DFT results

Q: What does MACE-MPA-0 (machine-learned potential) give for Ni3In2Se2 in R-3m (+2% biaxial strain in the (0001) plane, other dimensions held)?
A: The energy difference ΔE with respect to the unstrained lattice is 6.258 meV/atom and the mean biaxial stress (tension positive) is 2.642 GPa.

Task: estimate the r2SCAN+U result for monoclinic Cs4Fe2O5 in C2/c.
Answer: elastic stiffness C11 44.7 GPa, elastic stiffness C12 21.8 GPa, elastic stiffness C13 32.8 GPa, elastic stiffness C22 71.2 GPa, elastic stiffness C23 21.8 GPa and elastic stiffness C33 51.5 GPa

Q: What does r²SCAN give for kalsilite KAlSiO4 in P31c?
A: The phonon free energy Fph(50 K) is 85 meV/atom, the phonon free energy Fph(100 K) is 83 meV/atom, the phonon free energy Fph(200 K) is 73 meV/atom, the phonon free energy Fph(298 K) is 57 meV/atom, the phonon free energy Fph(600 K) is -26 meV/atom and the phonon free energy Fph(1000 K) is -187 meV/atom.

Q: What does r²SCAN give for rhombohedral Am6WO12 in R-3?
A: The O 2p orbital occupancy per atom is 4.8 and the O 2p-band center vs. VBM (occupied states) is -4.48 eV.